Na6O5 in R3m, no. 160
functional: r²SCAN
density: 2.53 g/cm³
energy above competing phases: 60 meV/atom
cohesive energy: 3.06 eV/atom

CuAgSb2S4 in Pmn21, no. 31
functional: r2SCAN+rVV10
remark: without LO-TO splitting
highest zone-center phonon frequency: 341 cm-1

AlPb4Sb3O13 in R3m, no. 160
functional: r2SCAN, averaged at 300 K
mean hole mass: 2.70 mₑ

rutile ruthenia, +3% biaxial strain in the (001) plane
functional: PBEsol
lattice constant a: 4.600 Å
lattice constant c: 3.016 Å
density: 6.925 g/cm³
mean distance to the nearest neighbour: 1.968 Å
shortest distance from Ru to its first shell of neighbours: 1.968 Å
longest distance from Ru to its first shell of neighbours: 1.981 Å
experiment: unstrained RuO2 (rutile, P42/mnm): density = 6.97 g/cm³; unstrained RuO2 (tetragonal, P42/mnm): a = 4.51, c = 3.11 Å